Calculated properties

Calculations on BaHgF$_{4}$ (P4/mmm) with r2SCAN+D3(BJ) yield a volume per atom of 16.7 Å^3/atom.
With optB88-vdW, we obtain for HfPt3S8 (P-3m1) a volume per atom of 20.0 Å^3/atom.
Calculations on La$_{2}$Mo$_{4}$O$_{15}$ (P2$_{1}$/c) (-0.5% biaxial strain in the (001) plane) with PBEsol yield a volume per atom of 14.4 Å^3/atom.
With r2SCAN, we obtain for Y$_{2}$InSn (Amm2) a volume per atom of 27.9 Å^3/atom.
With r2SCAN, we obtain for a random alloy of MoCoB (I4/mcm) a volume per atom of 10.5 Å^3/atom.
Calculations on Au$_{5}$SnSb$_{2}$ (P2$_{1}$/m) with r2SCAN yield a volume per atom of 22.4 Å^3/atom.
Calculations on a random alloy of V0.5Sb1.5O5 (C2/c) with r2SCAN yield a volume per atom of 11.2 Å^3/atom.
Calculations on ordered Zn$_{0.25}$Hg$_{0.75}$S (R3m) with PBEsol yield a volume per atom of 23.7 Å^3/atom.
With r2SCAN, we obtain for La3Ga3Al2SnO14 (P321) a volume per atom of 13.1 Å^3/atom.
With r2SCAN, we obtain for K$_{6}$MgO$_{4}$ (P6$_{3}$mc) a volume per atom of 18.5 Å^3/atom.
With r2SCAN, we obtain for In$_{2}$Ga$_{4}$Al (Cmmm) a volume per atom of 20.1 Å^3/atom.
With r2SCAN, we obtain for Sn2GeSi (R-3m) (-1.2% biaxial strain in the (11-20) plane) a volume per atom of 27.6 Å^3/atom.
Calculations on Ta$_{7}$Co (Pm$\bar{3}$) (+1.5% biaxial strain in the (001) plane) with r2SCAN yield a volume per atom of 17.6 Å^3/atom.
Calculations on ordered HgSe$_{0.5}$S$_{0.5}$ (P$\bar{4}$m2) (3 + 3 superlattice) with Stillinger-Weber (force field) yield a volume per atom of 26.6 Å^3/atom.
With r2SCAN, we obtain for BaCr$_{4}$O$_{6}$ (P4/mmm) a volume per atom of 11.3 Å^3/atom.
With r2SCAN+rVV10, we obtain for AcZnI (P$\bar{3}$m1) a volume per atom of 35.0 Å^3/atom.
Calculations on TiMoGeC$_{3}$ (P3m1) with HSE06 yield a volume per atom of 12.5 Å^3/atom.
Calculations on RaSrEuBiO$_{6}$ (P$\bar{1}$) with r2SCAN yield a volume per atom of 16.1 Å^3/atom.
With r2SCAN+rVV10, we obtain for HfVGa (Imma) a volume per atom of 16.7 Å^3/atom.
Calculations on FrGdSe2 (R-3m) with r2SCAN+rVV10 yield a volume per atom of 33.4 Å^3/atom.
With PET-OMat-S (machine-learned potential), we obtain for Li$_{2}$TaNbO$_{6}$ (Amm2) a volume per atom of 14.4 Å^3/atom.
Calculations on Pd$_{9}$Cu$_{2}$Bi (P4/mmm) with r2SCAN yield a volume per atom of 15.2 Å^3/atom.
With r2SCAN, we obtain for TbAuGe (P6$_{3}$mc) a volume per atom of 20.9 Å^3/atom.
Calculations on strontium fluorotitanate (SrTiF$_{6}$) (R$\bar{3}$m) with PBEsol yield a volume per atom of 12.9 Å^3/atom.
Calculations on Rb$_{2}$PuI$_{4}$Cl$_{2}$ (C2/m) with r2SCAN+U yield a volume per atom of 40.8 Å^3/atom.
With r2SCAN+rVV10, we obtain for BaInP$_{2}$N$_{5}$ (P2$_{1}$2$_{1}$2$_{1}$) a volume per atom of 13.9 Å^3/atom.
With r2SCAN, we obtain for Sr$_{3}$Ga$_{4}$Al$_{2}$ (P$\bar{6}$m2) a volume per atom of 26.5 Å^3/atom.
With MS-PBEl, we obtain for Zr$_{4}$RhGa (I422) a volume per atom of 19.9 Å^3/atom.
Calculations on USr3S6 (R-3c, No. 167) with r2SCAN+rVV10 yield a volume per atom of 26.9 Å^3/atom.
With r2SCAN, we obtain for dichromium carbide (Cr$_{2}$C) (P$\bar{3}$m1) a volume per atom of 10.1 Å^3/atom.
With Stillinger-Weber (force field), we obtain for Cd2Zn3S4Se (I-4m2) a volume per atom of 22.4 Å^3/atom.
With r2SCAN, we obtain for Sr$_{2}$Pt$_{2}$In$_{3}$ (C2/m) a volume per atom of 24.8 Å^3/atom.